Calculated properties

## magnesium thioaluminate/MoTeS van der Waals heterostructure
HSE06 with r²SCAN's spin-orbit shift results
calculated lower sheet's gap: 1.49 eV
calculated upper sheet's gap: 3.02 eV

## zirconium diselenide/phosphorene van der Waals heterostructure
HSE06 with r²SCAN's spin-orbit shift results
calculated lower sheet's gap: 1.55 eV
calculated upper sheet's gap: 1.08 eV

## ScOBr on BiTeBr
HSE06 with r²SCAN's spin-orbit shift results
calculated lower sheet's gap: 1.41 eV
calculated upper sheet's gap: 4.83 eV

## AlOCl on GaS
HSE06 with r²SCAN's spin-orbit shift results
calculated lower sheet's gap: 3.30 eV
calculated upper sheet's gap: 7.51 eV

## GaSe on GeH
HSE06 with r²SCAN's spin-orbit shift results
calculated lower sheet's gap: 1.95 eV
calculated upper sheet's gap: 2.98 eV

## Bi2Te3 on SnS2
HSE06 with r²SCAN's spin-orbit shift results
calculated lower sheet's gap: 2.46 eV

## hafnium trisulfide/phosphorene van der Waals heterostructure
HSE06 with r²SCAN's spin-orbit shift results
calculated lower sheet's gap: 1.55 eV
calculated upper sheet's gap: 1.94 eV

## PbO on PbFI
HSE06 with r²SCAN's spin-orbit shift results
calculated lower sheet's gap: 2.77 eV
calculated upper sheet's gap: 3.56 eV

## HfSeS/tin diselenide van der Waals heterostructure
HSE06 with r²SCAN's spin-orbit shift results
calculated lower sheet's gap: 1.45 eV
calculated upper sheet's gap: 1.41 eV

## indium oxychloride/molybdenum trioxide van der Waals heterostructure
HSE06 with r²SCAN's spin-orbit shift results
calculated lower sheet's gap: 3.04 eV
calculated upper sheet's gap: 4.25 eV

## bismuth oxychloride/zirconium nitride bromide van der Waals heterostructure
HSE06 with r²SCAN's spin-orbit shift results
calculated lower sheet's gap: 2.58 eV
calculated upper sheet's gap: 3.51 eV

## MoₓW₁₋ₓTe₂ (x = 0.5)/WSSe van der Waals heterostructure
HSE06 with r²SCAN's spin-orbit shift results
calculated lower sheet's gap: 1.90 eV
calculated upper sheet's gap: 1.29 eV

## CH on HgI2
HSE06 with r²SCAN's spin-orbit shift results
calculated lower sheet's gap: 2.56 eV
calculated upper sheet's gap: 4.32 eV

## cadmium chloride/HfSSe van der Waals heterostructure
HSE06 with r²SCAN's spin-orbit shift results
calculated lower sheet's gap: 1.41 eV
calculated upper sheet's gap: 5.39 eV

## platinum dioxide/WSTe van der Waals heterostructure
HSE06 with r²SCAN's spin-orbit shift results
remark: unreliable, as it has next to no gap
calculated lower sheet's gap: 1.65 eV
calculated upper sheet's gap: 3.43 eV

## hafnium disulfide/MoTeSe van der Waals heterostructure
HSE06 with r²SCAN's spin-orbit shift results
calculated lower sheet's gap: 1.59 eV
calculated upper sheet's gap: 2.01 eV

## yttrium oxybromide/WSTe van der Waals heterostructure
HSE06 with r²SCAN's spin-orbit shift results
calculated lower sheet's gap: 1.65 eV
calculated upper sheet's gap: 5.89 eV